Computed values

Q: What does GW (G0W0@PBE) give for CdSiMoO6 in P312?
A: The calculated smallest direct gap is 3.575 eV.

Task: estimate the r²SCAN result for Fe3CoB2 in #65.
Answer: net spin moment 1.38 μB per atom